DFT results

| Crystal | Symmetry | Theory | Remark | Result | measured |
|---|---|---|---|---|---|
| K3AlO3 | No. 12 | HSE | - | clamped-ion dielectric permittivity ε(∞) 2.51; refractive index n 1.58; optical anisotropy Δn 0.019; below-bandgap Fresnel reflectance 0.051; electronic polarisability 9.60 Å³ per formula unit | - |
| La2Si3O9 | P63/m | r2SCAN0 | - | clamped-ion dielectric permittivity ε(∞) 2.76; lowest zone-center optical phonon frequency 72 cm⁻¹; maximum phonon frequency ω_max at Γ (with NAC) 1125 cm⁻¹ | - |
| NiFeO(PO4) | Pnma | r2SCAN+U and HSE06 | - | clamped-ion dielectric permittivity ε(∞) 3.84; ionic contribution to the dielectric constant 6.07; refractive index n 1.96; optical anisotropy Δn 0.178; below-bandgap Fresnel reflectance 0.105; electronic polarisability 10.0 Å³ per formula unit | - |
| HfWO4 | No. 65 | r2SCAN+U and HSE06 | - | clamped-ion dielectric permittivity ε(∞) 5.17; ionic contribution to the dielectric constant 16.6; refractive index n 2.27; below-bandgap Fresnel reflectance 0.151; electronic polarisability 10.2 Å³ per formula unit | - |
| Cs3MnF7 | P4/mbm | HSE | - | clamped-ion dielectric permittivity ε(∞) 2.34; refractive index n 1.53; optical anisotropy Δn 0.016; below-bandgap Fresnel reflectance 0.044; electronic polarisability 16.0 Å³ per formula unit | - |
| SiB3 | Imma | r²SCAN | - | clamped-ion dielectric permittivity ε(∞) 10.4; ionic contribution to the dielectric constant 1.60; refractive index n 3.22; optical anisotropy Δn 0.532; below-bandgap Fresnel reflectance 0.277; electronic polarisability 7.36 Å³ per formula unit | - |
| NdTa3O9 | No. 11 | HSE | - | clamped-ion dielectric permittivity ε(∞) 4.52; refractive index n 2.13; optical anisotropy Δn 0.117; below-bandgap Fresnel reflectance 0.130; electronic polarisability 21.6 Å³ per formula unit | - |
| elpasolite Cs2NaYF6 | Fm-3m | r²SCAN | - | clamped-ion dielectric permittivity ε(∞) 2.23; ionic contribution to the dielectric constant 5.45; refractive index n 1.49; optical anisotropy Δn 0.000; below-bandgap Fresnel reflectance 0.039; electronic polarisability 12.8 Å³ per formula unit | - |
| Na6Cu3Ti2GeO12 | No. 12 | HSE06, on the structure from r2SCAN+U | - | clamped-ion dielectric permittivity ε(∞) 3.87 | - |
| AlAsS4 | No. 23 | r2SCAN and r2SCAN+rVV10 | - | clamped-ion dielectric permittivity ε(∞) 4.28; ionic contribution to the dielectric constant 1.29; refractive index n 2.07; optical anisotropy Δn 0.358; below-bandgap Fresnel reflectance 0.121; electronic polarisability 19.1 Å³ per formula unit | - |
| MgBeSi2As4 | I-4 | HSE | - | clamped-ion dielectric permittivity ε(∞) 9.05; refractive index n 3.01; optical anisotropy Δn 0.057; below-bandgap Fresnel reflectance 0.251; electronic polarisability 29.4 Å³ per formula unit | - |
| scheelite-type SrMoO4 | I41/a | BLYP | - | clamped-ion dielectric permittivity ε(∞) 3.46 | - |
| SnV4O12 | No. 5 | HSE | - | clamped-ion dielectric permittivity ε(∞) 3.56; refractive index n 1.89; optical anisotropy Δn 0.184; below-bandgap Fresnel reflectance 0.094; electronic polarisability 27.5 Å³ per formula unit | - |
| CaLaCrVO6 | No. 7 | r2SCAN+U and HSE06 | - | clamped-ion dielectric permittivity ε(∞) 5.25; ionic contribution to the dielectric constant 21.9; refractive index n 2.29; optical anisotropy Δn 0.068; below-bandgap Fresnel reflectance 0.154; electronic polarisability 15.8 Å³ per formula unit | - |
| Cu3CdTi4O12 | No. 204 | GGA-PBE | - | clamped-ion dielectric permittivity ε(∞) 10.8 | - |
| Cu3Nb2O8 | No. 2 | HSE | - | clamped-ion dielectric permittivity ε(∞) 4.05; refractive index n 2.01; optical anisotropy Δn 0.247; below-bandgap Fresnel reflectance 0.113; electronic polarisability 20.6 Å³ per formula unit | - |
| Nd3CuSiS7 | No. 173 | HSE | - | clamped-ion dielectric permittivity ε(∞) 6.39; refractive index n 2.53; optical anisotropy Δn 0.058; below-bandgap Fresnel reflectance 0.188; electronic polarisability 39.9 Å³ per formula unit | - |
| Sr6ZnNb2O12 | C2/m | r²SCAN | has imaginary modes | clamped-ion dielectric permittivity ε(∞) 4.11; refractive index n 2.03; optical anisotropy Δn 0.016; below-bandgap Fresnel reflectance 0.115; electronic polarisability 36.8 Å³ per formula unit; wavenumber of the highest-lying longitudinal polar phonon 847 cm⁻¹ | - |
| CaLaAsTe | No. 160 | HSE | - | clamped-ion dielectric permittivity ε(∞) 8.35; refractive index n 2.89; optical anisotropy Δn 0.130; below-bandgap Fresnel reflectance 0.236; electronic polarisability 20.9 Å³ per formula unit | - |
| sillimanite (Al2SiO5) | No. 62 | HSE | - | clamped-ion dielectric permittivity ε(∞) 2.70; refractive index n 1.64; optical anisotropy Δn 0.019; below-bandgap Fresnel reflectance 0.059; electronic polarisability 7.16 Å³ per formula unit | refractive index 1.66 (sillimanite, at 589 nm), size of the birefringence 0.02 (sillimanite, single crystal, at 589 nm) |
| Zn2TeSe | No. 115 | r2SCAN and r2SCAN+rVV10 | - | clamped-ion dielectric permittivity ε(∞) 7.18; ionic contribution to the dielectric constant 2.84; refractive index n 2.68; optical anisotropy Δn 0.000; below-bandgap Fresnel reflectance 0.208; electronic polarisability 16.2 Å³ per formula unit | - |
| CsAl(SO4)2 | P-3m1 | r²SCAN | has imaginary modes | clamped-ion dielectric permittivity ε(∞) 2.29; refractive index n 1.51; optical anisotropy Δn 0.001; below-bandgap Fresnel reflectance 0.042; electronic polarisability 13.3 Å³ per formula unit; wavenumber of the highest-lying longitudinal polar phonon 1305 cm⁻¹ | - |
| Ca8N4S | No. 216 | r²SCAN | - | clamped-ion dielectric permittivity ε(∞) 7.59; ionic contribution to the dielectric constant 7.56; refractive index n 2.75; optical anisotropy Δn 0.000; below-bandgap Fresnel reflectance 0.218; electronic polarisability 47.9 Å³ per formula unit | - |
| Cs3Na2SnP3 | No. 64 | r2SCAN and r2SCAN+rVV10 | - | clamped-ion dielectric permittivity ε(∞) 5.82; ionic contribution to the dielectric constant 4.86; refractive index n 2.41; optical anisotropy Δn 0.210; below-bandgap Fresnel reflectance 0.171; electronic polarisability 41.0 Å³ per formula unit | - |